First-principles data

Fe12Cu2Al37 (Cm)
functional: DFT (r2SCAN)
convex hull distance ΔE_hull: 5 meV/atom
cohesive energy (E_coh): 4.08 eV atom⁻¹
total density of states (TDOS) at EF: 0.29 per eV per atom
band-structure Sommerfeld coefficient γ_band: 34.7 mJ/(mol K²)
D_calc: 4.15 g/cm³